Computed values

formula, space group, method, remark, result
ScSnO2, R-3m, r²SCAN, -, conventional cell volume (hexagonal axes) 178.4 Å³; number of atoms in the cell 12; volume per atom 14.87 Å³
rhombohedral PdAu, No. 166, EAM (force field), -, volume of the conventional unit cell (hexagonal axes) 95.06 Å³; number of formula units Z 3
CsLiWS4, I-4, r2SCAN+rVV10, -, cell volume V (Z = 2) 435.3 Å³; volume per atom 31.09 Å³
cubic Cs₂CuSbCl₆, No. 225, HSEsol, -, unit cell volume 1094 Å³; number of formula units Z 4
tetragonal NaAlSnO₄, No. 82, TM, -, cell volume V (14 atoms) 213.2 Å³; volume per atom 15.23 Å³
tetragonal RbLiTe, No. 129, r²SCAN, -, unit cell volume 195.5 Å³; number of formula units Z 2
orthorhombic LaEuPd₆Au₄, No. 71, GGA-PBEsol, -, unit cell volume 452.1 Å³; number of formula units Z 2
RbScFeN2, P-4m2, MACE-MPA-0 (machine-learned potential), not the ground state, unit cell volume 98.47 Å³; number of atoms in the cell 5; volume per atom 19.69 Å³
trigonal K₃H, No. 164, r2SCAN+rVV10, -, unit cell volume (4 atoms) 180.1 Å³; volume per atom 45.02 Å³
trigonal NaTlMgCl₆, No. 163, r2SCAN+rVV10, -, unit-cell volume 443.2 Å³; number of atoms in the cell 18
tetragonal CdLi₂SiTe₄, No. 121, GGA-PBEsol, -, unit cell volume (Z = 2) 475.7 Å³
triclinic Sr₂MoWO₆, No. 2, BEEF-vdW, -, volume of the conventional unit cell 130.5 Å³; number of atoms in the cell 10